Computed values

At the r²SCAN level, PbPd2O4 (space group I41/a) shows a formation energy relative to the convex hull of 1 meV per atom, a cohesive energy of 4.00 eV/atom, a Fermi-level density of states of 0.45 per eV per atom, a γ_band of 7.49 mJ/(mol K²), a volumetric mass density of 9.40 g/cm3 and a heat of formation with spin-orbit effects included of -0.761 eV/atom.
According to r²SCAN+rVV10, Tl3Mn2ScTe6 (space group C2/m) has a formation energy relative to the convex hull of 22 meV per atom, a cohesive energy of 3.40 eV/atom, a Fermi-level density of states of 0.39 per eV per atom, a γ_band of 11.0 mJ/(mol K²), a volumetric mass density of 7.25 g/cm3 and a heat of formation with spin-orbit effects included of -0.601 eV/atom.
According to r²SCAN, BaRh2Sn2 (space group Fddd) has a formation energy relative to the convex hull of 22 meV per atom, a cohesive energy of 4.53 eV/atom, a Fermi-level density of states of 0.67 per eV per atom, a γ_band of 7.95 mJ/(mol K²), a volumetric mass density of 7.61 g/cm3 and a heat of formation with spin-orbit effects included of -0.640 eV/atom.
At the r²SCAN level, ordered Hf0.25Zr0.75Fe2 (space group R3m) shows a formation energy relative to the convex hull of 1 meV per atom, a cohesive energy of 5.28 eV/atom, a Fermi-level density of states of 0.55 per eV per atom, a γ_band of 3.90 mJ/(mol K²), a volumetric mass density of 8.40 g/cm3 and a heat of formation with spin-orbit effects included of -0.214 eV/atom.
At the r²SCAN level, Na3PaF8 (space group I4/mmm) shows an isochoric molar heat capacity at 50 K of 53 J/(mol K), an isochoric molar heat capacity at 100 K of 136 J/(mol K), an isochoric molar heat capacity at 200 K of 228 J/(mol K), an isochoric molar heat capacity at 298 K of 262 J/(mol K), an isochoric molar heat capacity at 600 K of 289 J/(mol K) and an isochoric molar heat capacity at 1000 K of 295 J/(mol K).
According to PET-MAD, harmonic, on a structure that the potential relaxed and DFT didn't, ScRuMoO6 (space group P-421m) has an edge ratio ν_high/ν_low of the lowest-lying vibrational band gap predicted by an ML potential (1 for a gapless spectrum) of 1.03, an E_ZP (ML potential) of 68.8 meV per atom and a S_vib (298 K, MLIP) of 154.8 J/(mol K).
At the r²SCAN level, Ag7Au3Ga (space group P3m1) shows a formation energy relative to the convex hull of 94 meV per atom, a cohesive energy of 3.01 eV/atom, a Fermi-level density of states of 0.33 per eV per atom, a γ_band of 8.6 mJ/(mol K²), a volumetric mass density of 11.78 g/cm3 and a heat of formation with spin-orbit effects included of 0.010 eV/atom.
According to PET-OMAD-S (machine-learned potential), Mg3SSe2 (space group Immm) has a frequency of the lowest Γ-point optical mode (negative values denote imaginary frequencies) of 101.6 cm⁻¹, an average linear CTE at 300 K of 19.15 ×10⁻⁶ K⁻¹, a Grüneisen parameter at 300 K of 1.878, a heat capacity C_p at 300 K of 144.30 J/(mol K) and a standard entropy at 298.15 K of 188.34 J/(mol K).
At the r²SCAN level, ScPtCuAl (space group F-43m) shows a formation energy relative to the convex hull of 70 meV per atom, a cohesive energy of 5.15 eV/atom, a Fermi-level density of states of 0.43 per eV per atom, a γ_band of 4.04 mJ/(mol K²), a volumetric mass density of 8.93 g/cm3 and a heat of formation with spin-orbit effects included of -0.846 eV/atom.
At the r²SCAN level, Mo3Cr2MnB4 (space group Amm2) shows a formation energy relative to the convex hull of 59 meV per atom, a cohesive energy of 5.57 eV/atom, a Fermi-level density of states of 0.44 per eV per atom, a γ_band of 10.5 mJ/(mol K²) and a volumetric mass density of 7.95 g/cm3.
According to PBEsol+DMFT, NbS2 (space group R3m) has a Sommerfeld coefficient γ of 5.118 mJ/(mol K²). When NbS2 (phase not stated) is measured, the Sommerfeld coefficient is 10.71 mJ/(mol K²).
According to r²SCAN, VAg2Au8 (space group P-1) has a formation energy relative to the convex hull of 32 meV per atom, a cohesive energy of 3.49 eV/atom, a Fermi-level density of states of 0.33 per eV per atom, a γ_band of 8.7 mJ/(mol K²), a volumetric mass density of 16.08 g/cm3 and a heat of formation with spin-orbit effects included of -0.060 eV/atom.